Calculated properties

## B2 RhAl [Pm-3m], -1% uniaxial strain along [110]
vdW-DF-cx results
lowest optical phonon at the zone centre (negative if imaginary): 283.5 cm⁻¹

## Cd2ZnSTe2 [Cm]
DFT-r2SCAN results
lowest optical phonon at the zone centre (negative if imaginary): 42.61 cm⁻¹
mean lattice thermal conductivity at 300 K: 5.569 W/(m K)
mean lattice thermal conductivity at 300 K with a single isotope of each element: 5.697 W/(m K)

## LiZrNO [P-6m2]
MACE-MPA-0 (machine-learned potential) results
lowest optical phonon at the zone centre (negative if imaginary): 206.5 cm⁻¹

## ordered In₀.₇₅Al₀.₂₅As [P3m1]
DFT-r2SCAN results
lowest optical phonon at the zone centre (negative if imaginary): 38.37 cm⁻¹

## 1T-tin disulfide, +0.75% shear deformation between [0001] and [11-20]
rVV10 results
lowest optical phonon at the zone centre (negative if imaginary): 182.1 cm⁻¹

## Sr2AgCd [Amm2]
DFT-r2SCAN results
lowest optical phonon at the zone centre (negative if imaginary): 68.08 cm⁻¹

## HfPdAuGa [F-43m]
MACE-MPA-0 (machine-learned potential) results
lowest optical phonon at the zone centre (negative if imaginary): 83.20 cm⁻¹

## BaZn₂AgGe [I4mm]
PET-MAD-S 1.6 (machine-learned potential) results
lowest optical phonon at the zone centre (negative if imaginary): 65.36 cm⁻¹